First-principles data

Within PBEsol, Ga5Al2P2As5 in R3m is found to have a unit-cell volume (hexagonal axes, 42 atoms) of 923.6 Å³ and a volume per atom of 21.99 Å³.
Within r2SCAN, monoclinic Zn<sub>5</sub>Ga<sub>12</sub>O<sub>2</sub>N<sub>14</sub> in Pm is found to have a conventional cell volume of 399.3 Å³ and a number of formula units Z of 1.
Within r2SCAN+U, defect chalcopyrite cadmium thiogallate is found to have a unit cell volume of 319.8 Å³ and a number of formula units Z of 2.
Within r2SCAN, ZrVSn in I4/mmm is found to have a cell volume of 235.0 Å³, a number of formula units Z of 4 and a volume per atom of 19.59 Å³.
Within revPBE, tetragonal Li<sub>4</sub>In<sub>2</sub>SbAs in P4/mmm is found to have a cell volume (8 atoms) of 163.9 Å³ and a volume per atom of 20.49 Å³.
Within r2SCAN, K3Na2AlO4 in P1 is found to have a unit cell volume (10 atoms) of 162.4 Å³ and a volume per atom of 16.24 Å³.
Within PBE+D3(BJ), AlB5N5P in Cm is found to have a conventional cell volume of 285.9 Å³ and a number of atoms in the cell of 24.
Within r2SCAN+rVV10, monoclinic Hg<sub>2</sub>SnSe<sub>4</sub> (mercury tin selenide) in Pc is found to have a conventional cell volume (Z = 2) of 394.5 Å³.